We ran DFT (r2SCAN) on FePSe [P21/c] and found that its V_zz(Fe) is -6.01 ×10²¹ V/m², its asymmetry parameter of the electric field gradient at Fe is 0.32, its V_zz(P) is 10.2 ×10²¹ V/m², its asymmetry parameter of the electric field gradient at P is 0.26, its V_zz(Se) is -13.1 ×10²¹ V/m² and its asymmetry parameter of the electric field gradient at Se is 0.33.
We ran r2SCAN, against HSE06's band edges on H_i in CaWO4 [I41/a] and found that its depth of the donor charge transition level from the CBM is 1.50 eV, its acceptor CTL w.r.t. VBM is 4.18 eV, its depth of the deepest CTL from the closest band edge is 1.50 eV and its formation energy of interstitial H⁺ with the Fermi level at the valence band maximum (H2 gas reference) is -1.84 eV.
We ran DFT (r2SCAN) on Ti3SbN [Cmcm] and found that its elastic constant C11 is 195 GPa, its elastic constant C12 is 123 GPa, its elastic constant C13 is 127 GPa, its elastic constant C22 is 173 GPa, its elastic constant C23 is 123 GPa and its elastic constant C33 is 290 GPa.
When ScIn2AlN4 [I-4] is calculated with PET-OMAD-S (machine-learned potential), the C44 is 75.23 GPa, the Voigt-Reuss-Hill Poisson ratio ν_VRH is 0.335, the isotropic aggregate V_P is 6.408 km/s, the polycrystalline shear wave velocity is 3.193 km/s and the Debye temperature from elastic constants is 445.0 K.
We ran r2SCAN with HSE06 band edges on O on N's site in Sc2(CN2)3 [R-3c] and found that its transition level ε(+/−) measured from the VBM is 3.14 eV and its transition level ε(+/−) measured down from the CBM is 1.52 eV.
We ran DFT (r2SCAN) on TaPd12Au3 [P4/mmm] and found that its average Bader charge of Ta is 1.69 e, its average Bader charge of Pd is -0.10 e and its average Bader charge of Au is -0.18 e.
When LaRuGeN [P4/nmm] is calculated with DFT (r2SCAN), the mean atomic volume is 17 A^3/atom.
When ordered GaAs0.2Sb0.8 [R3m] is calculated with SG4, the E_f is -0.1 eV atom⁻¹.